Simulation summary

[HSE] 4H-SiC (P63mc), Ge on Si's site next to a vacancy of C: net spin moment (charge +2) = 0 μB, net spin moment (charge +1) = 1 μB, net spin moment (charge 0) = 0 μB, net spin moment (charge -1) = 1 μB, net spin moment (charge -2) = 0 μB
[HSE] hexagonal gallium nitride, point defect Si_Ga: net spin moment (charge +1) = 0 μB